DFT results

| compound | space group | method | result |
|---|---|---|---|
| Ti2Fe3Si4 | Cmce | r2SCAN + SOC | Ti orbital moment for magnetization along the a axis 0.003 μ_B |
| W(110) on top of ZnWO4(010) | - | r2SCAN+rVV10 with HSE06 band edges | electron injection barrier 0.33 eV |
| KCdUTe3 | P21/m | r2SCAN+rVV10 | avg. Bader vol. (K) 22.9 Å3; avg. Bader vol. (Cd) 22.2 Å3; avg. Bader vol. (U) 24.5 Å3; avg. Bader vol. (Te) 48.1 Å3 |
| Sr3CaNi2W2O12 | P1 | r2SCAN+U and HSE06 | highest longitudinal piezoelectric constant e 0.22 C/m2; maximum d33 over all directions 1.6 pC/N; maximum shear piezoelectric coefficient d 3.6 pC/N; magnitude of the hydrostatic piezoelectric strain constant 0.3 pC/N; longitudinal g_max 10.4 mV m/N; largest squared thickness coupling factor 0.1 % |